Calculated properties

Q: What does DFT (PBEsol) give for tetragonal AlHfInTi (I4/mmm, tetragonal)?
A: The unit cell volume (16 atoms) is 293.2 Å³.